Calculated properties

Crystal  Symmetry  Method  Result  observed
Sn2SiSe4  P21/m  r²SCAN+rVV10  energy above hull (E_hull) 43 meV/atom; cohesive energy of the solid 3.67 eV/atom; D_calc 5.09 g cm⁻³; E_form (SOC) -0.439 eV/atom  -
tetragonal NpCe4S10  I4/m  r2SCAN  energy above hull (E_hull) 46 meV/atom; cohesive energy of the solid 5.31 eV/atom; D_calc 5.30 g cm⁻³; E_form (SOC) -1.991 eV/atom  -
tetragonal SnCaK2Te4  I-42m  r²SCAN+rVV10  energy above hull (E_hull) 31 meV/atom; cohesive energy of the solid 3.27 eV/atom; D_calc 4.42 g cm⁻³; E_form (SOC) -1.075 eV/atom  -
rhombohedral ordered Sr0.5Ca0.5Se  R-3m  r²SCAN+rVV10  energy above hull (E_hull) 10 meV/atom; cohesive energy of the solid 4.74 eV/atom; D_calc 4.23 g cm⁻³  -
monoclinic Pu4Ba3O12  C2/m  r²SCAN+U  energy above hull (E_hull) 59 meV/atom; D_calc 8.04 g cm⁻³  -
rhombohedral NpOCl  R-3m  r²SCAN+rVV10  energy above hull (E_hull) 100 meV/atom; cohesive energy of the solid 6.12 eV/atom; D_calc 7.55 g cm⁻³; E_form (SOC) -3.027 eV/atom  -
monoclinic C8H17N3O5  P21  r²SCAN+rVV10  energy above hull (E_hull) 105 meV/atom; cohesive energy of the solid 4.44 eV/atom; D_calc 1.43 g cm⁻³  -
Zn3MnSe4  I-42m  r2SCAN  energy above hull (E_hull) 12 meV/atom; cohesive energy of the solid 3.08 eV/atom; D_calc 5.04 g cm⁻³  -
monoclinic AlAgSeS  Cc  r2SCAN  energy above hull (E_hull) 4 meV/atom; cohesive energy of the solid 3.81 eV/atom; D_calc 4.47 g cm⁻³  -
HfZr2Ni4Bi2Sb2  I-42m  r2SCAN  energy above hull (E_hull) 0.0 meV/atom; cohesive energy of the solid 4.75 eV/atom; D_calc 9.18 g cm⁻³; E_form (SOC) -0.548 eV/atom  -
monoclinic LaLi3I6  C2  r²SCAN+rVV10  energy above hull (E_hull) 34 meV/atom; cohesive energy of the solid 3.28 eV/atom; D_calc 4.45 g cm⁻³; E_form (SOC) -1.479 eV/atom  -
CuCdF4  I4/mcm  r²SCAN+U  energy above hull (E_hull) 0.0 meV/atom; D_calc 5.73 g cm⁻³  -
AgCuAl2S4  I-42m  r2SCAN  energy above hull (E_hull) 39 meV/atom; cohesive energy of the solid 4.12 eV/atom; D_calc 3.73 g cm⁻³  -
scheelite-type ReNaO4  -  r2SCAN  energy above hull (E_hull) 0.0 meV/atom; cohesive energy of the solid 5.31 eV/atom; D_calc 5.49 g cm⁻³; E_form (SOC) -1.971 eV/atom  density 5.39 g/cm³, formation enthalpy -1042 kJ/mol (298.15 K)
hexagonal FeGaCm3S7  P63  r2SCAN  energy above hull (E_hull) 2 meV/atom; cohesive energy of the solid 4.98 eV/atom; D_calc 7.07 g cm⁻³; net magnetic moment 0.00 μB per formula unit; E_form (SOC) -1.671 eV/atom  -
trigonal WMgLiF6  P-31c  r²SCAN+U  energy above hull (E_hull) 85 meV/atom; D_calc 5.20 g cm⁻³  -
Be2(BO3)I  R-3c  r2SCAN  energy above hull (E_hull) 0.0 meV/atom; cohesive energy of the solid 5.75 eV/atom; D_calc 3.31 g cm⁻³; E_form (SOC) -2.381 eV/atom  -
orthorhombic MnLaBa2Te5  Cmc21  r²SCAN+rVV10  energy above hull (E_hull) 73 meV/atom; cohesive energy of the solid 4.29 eV/atom; D_calc 5.61 g cm⁻³; E_form (SOC) -1.548 eV/atom  -
LiSc(CO3)2  R-3  r2SCAN  energy above hull (E_hull) 0.0 meV/atom; cohesive energy of the solid 6.04 eV/atom; D_calc 2.91 g cm⁻³  -
monoclinic VRb3S3  P21/c  r²SCAN+rVV10  energy above hull (E_hull) 0.0 meV/atom; cohesive energy of the solid 3.74 eV/atom; D_calc 3.18 g cm⁻³  -
monoclinic YAgKBr6  C2  r²SCAN+rVV10  energy above hull (E_hull) 53 meV/atom; cohesive energy of the solid 3.39 eV/atom; D_calc 3.90 g cm⁻³  -
Fr2LiIr(CN)6  Fm-3m  r2SCAN  energy above hull (E_hull) 0.0 meV/atom; D_calc 4.29 g cm⁻³; E_form (SOC) -0.309 eV/atom  -
monoclinic USr2F8  C2/m  r²SCAN+U  energy above hull (E_hull) 16 meV/atom; D_calc 6.18 g cm⁻³  -
LiBe4P3  R-3m  r2SCAN  energy above hull (E_hull) 15 meV/atom; cohesive energy of the solid 3.81 eV/atom; D_calc 2.12 g cm⁻³  -